[r2SCAN+rVV10] Ca(111)/ZnO(10−10) interface (remark: this method failed its lab check): ideal work of separation (W_sep) = 1.86 J/m2, adhesion work (no more than twice the surface energy of the metal) = 1.12 J/m2, Young–Dupré contact angle = 0 °
[r2SCAN+rVV10] I4/mcm BaTe2(100) on a F-43m AlSb(111)B substrate: separation work = 1.07 J/m2, closest atomic contact across the interface = 2.61 Å, interfacial dipole = -0.69 eV
[r2SCAN+rVV10] P-3m1 MgCl2(0001) on a R-3m B6P(0001) substrate: separation work = 0.222 J/m2, closest atomic contact across the interface = 3.31 Å, interfacial dipole = -0.270 eV
[r2SCAN+rVV10] Fm-3m TiN(100) on P63/mmc Hf3Al3C5(0001): separation work = 2.03 J/m2, closest atomic contact across the interface = 1.95 Å, contact potential across the interface = -0.510 eV
[r2SCAN+rVV10] P4/nmm Ba2OTe(001) on a P213 ZrOS(100) substrate: separation work = 0.96 J/m2, closest atomic contact across the interface = 2.61 Å, interfacial dipole = -0.59 eV
[r2SCAN+rVV10] I-42d ZnGeAs2(110) on a Fd-3m Ge(110) substrate: separation work = 2.08 J/m2, minimum atom–atom separation across the interface = 2.39 Å, interfacial dipole = -0.04 eV
[r2SCAN+rVV10] F-43m ZnTe(110) on a Pnma LaLuO3(001) substrate: separation work = 1.22 J/m2, closest atomic contact across the interface = 1.95 Å, interfacial dipole = 1.29 eV
[r2SCAN+rVV10] I-42m NiSi3P4(102) on a F-43m ZnS(110) substrate: separation work = 1.37 J/m2, closest atomic contact across the interface = 2.23 Å, interfacial dipole = 0.77 eV
[r2SCAN+rVV10] Pnma HfSi(210) on a R-3m CdCN2(01-12) substrate (remark: this method failed a lab check: work of separation): separation work = 1.08 J/m2
[r2SCAN+rVV10] Fm-3m Pd(111) on a F-43m LiAlGe(110) substrate (remark: this method failed a lab check: work of separation): separation work = 3.26 J/m2
[r2SCAN+rVV10] Cr(110)/LaPO4(001) interface (remark: this method failed a lab check: a work of adhesion's change between two substrates): ideal work of separation (W_sep) = 1.25 J/m2, adhesion work (no more than twice the surface energy of the metal) = 1.25 J/m2, Young–Dupré contact angle = 127 °
[r2SCAN+rVV10] I4/mmm In(001) on a Cmcm NiB(111) substrate, lattice match 4: separation work = 1.60 J/m2, closest atomic contact across the interface = 2.49 Å, contact potential across the interface = -1.40 eV
[r2SCAN+rVV10] Ta(110)/NaTaO3(120) interface (remark: this method failed a lab check: a work of adhesion's change between two substrates): ideal work of separation (W_sep) = 1.97 J/m2, adhesion work (no more than twice the surface energy of the metal) = 1.97 J/m2, Young–Dupré contact angle = 108 °
[r2SCAN+rVV10] Pnma Ca3AsN(100) on a Pn-3m SiC2N4(110) substrate: separation work = 0.85 J/m2, closest atomic contact across the interface = 2.53 Å, interfacial dipole = -2.93 eV
[r2SCAN+rVV10] Pb(001)/Ta2C(01−12) interface: ideal work of separation (W_sep) = 2.20 J/m2, adhesion work (no more than twice the surface energy of the metal) = 0.933 J/m2, Young–Dupré contact angle = 0 °, equilibrium interface separation deq = 1.92 Å
[r2SCAN+rVV10] P4/nmm CuMnAs(100) on a P-3m1 CaMg2As2(0001) substrate (remark: this method failed a lab check: work of separation): separation work = 1.18 J/m2